First-principles data

Calculations on monoclinic N4 Nb3 Ta1 (space group C2/c, no. 15) with r2SCAN yield a mean atomic volume of 10.7 Å3/atom.

Calculations on trigonal Ba2 Cr1 Se6 Ti1 (space group P-3m1, no. 164) with r2SCAN+rVV10 yield a mean atomic volume of 25.2 Å3/atom.